DFT results

[r2SCAN] La10Si8O3 in P6/mmm, dilute Rh solute (remark: it replaces Si): ΔH_soln (at solute saturation) = 0.32 eV, volume change of the host lattice = -1.3 Å³ per solute atom
[SOGGA] aluminum indium selenide Al3InSe4 in Pm-3m, cubic: DOS near EF (about ±0.4 eV) = 0.435 states/eV per atom, highest Gamma-point phonon wavenumber of the calculated cell = 191.3 cm^-1, mixing enthalpy with respect to Fm-3m InSe and Fm-3m AlSe = 41.67 meV per atom
[optB88-vdW] strontium lithium copper oxide SrLiCuO2 in P-4m2, tetragonal, 2 + 2 superlattice: electron effective mass m* = 0.59 m0
[r2SCAN+rVV10] Fm-3m Au(110) on P63/mmc MnTe(0001) (remark: this method failed a lab check: work of separation): interfacial work of separation = 1.40 J/m^2
[r2SCAN+rVV10] Ga3PBi2 in P4/mmm, tetragonal: calculated energy gap = 0.00 eV
[r2SCAN+rVV10] SnSbTe2 in P4/mmm, tetragonal: average Bader charge of Sn = 0.67 e, average Bader charge of Sb = 0.28 e, average Bader charge of Te = -0.47 e
[r2SCAN] Na2ZnGe in Cmcm: bulk modulus = 26 GPa
[r2SCAN] barium nickel ruthenium phosphide BaNiRuP2 in I-4m2, tetragonal: bulk modulus = 86 GPa
[r2SCAN+rVV10] C6H6N4O3Pb in P-1, triclinic: stiffness matrix element C11 = 28.0 GPa, stiffness matrix element C12 = 18.6 GPa, stiffness matrix element C13 = 13.7 GPa, stiffness matrix element C22 = 62.3 GPa, stiffness matrix element C23 = 20.5 GPa, stiffness matrix element C33 = 47.3 GPa
[r2SCAN] FeCo intermetallic in P4mm, tetragonal: wavelength of the reflectance dip = 520 nm, dip reflectivity R_dip = 49 %
[r2SCAN] Rh2In3 in P-3m1: phonon-limited basal-plane resistivity at 300 K = 13.79 μΩ-cm, e-ph resistivity at 300 K (I ∥ c) = 18.80 μΩ-cm, electron-phonon coupling parameter = 0.434, electronic mean free path ℓ at 300 K = 7.587 nm
[r2SCAN with HSE06 band edges] vanadium tungsten oxide V2WO8 in Cm, monoclinic, F(O), site 2a at 0.0 0 0.62 (remark: further charges may be stable): ε(0/+1) − Ev = 2.42 eV, Ec − ε(0/+1) = 0.24 eV
[r2SCAN+SOC] ruthenium zinc silicide RuZn2Si in P6_3/mmc, hexagonal, (10-10) surface, 3.4 Å film: vacuum work function = 3.95 eV
[r2SCAN] PtAu2Zn8 intermetallic in C2/m, monoclinic: DOS at the Fermi level (SOC included) = 0.28 per eV per atom
[r2SCAN+U] cesium manganese fluoride Cs2MnF4 in I4/mmm, tetragonal, at 300 K: frequency below which phonons contribute 50% of κL in 100 nm grains = 45 cm^-1, frequency below which phonons contribute 90% of κL in 100 nm grains = 226 cm^-1
[r2SCAN] titanium tungsten nitride Ti3WN4 in Pm-3m, cubic: ρ_calc = 8.28 g/cc, cohesive energy = 6.59 eV atom⁻¹, electronic DOS g(EF) = 0.49 per eV per atom